DFT results

Q: What does DFT (PBEsol) give for Mg<sub>8</sub>Te<sub>7</sub>O in P3m1?
A: The CBM effective mass is 0.18 m_e.

Q: What does r2SCAN meta-GGA give for KAg<sub>3</sub>Se<sub>2</sub> in C2/m?
A: The CBM effective mass is 0.17 m_e.

Q: What does r2SCAN+D3(BJ)-ATM give for YLuTi<sub>2</sub>N<sub>2</sub>O<sub>4</sub> in C2?
A: The CBM effective mass is 0.84 m_e.

Q: What does r2SCAN+rVV10 give for RbYbCl3 in P63/mmc?
A: The CBM effective mass is 0.51 m_e.

Q: What does r2SCAN meta-GGA give for gamma-PbGe<sub>4</sub>O<sub>9</sub>?
A: The CBM effective mass is 2.20 m_e.

Q: What does r2SCAN+rVV10 give for C6H3N5 in P21/c?
A: The CBM effective mass is 4.90 m_e.

Task: estimate the r2SCAN meta-GGA result for K<sub>3</sub>EuGe<sub>2</sub>O<sub>7</sub> in P6<sub>3</sub>/mmc.
Answer: CBM effective mass 6.70 m_e

Task: estimate the r2SCAN meta-GGA result for LiPbScO<sub>4</sub> in Imma.
Answer: CBM effective mass 0.36 m_e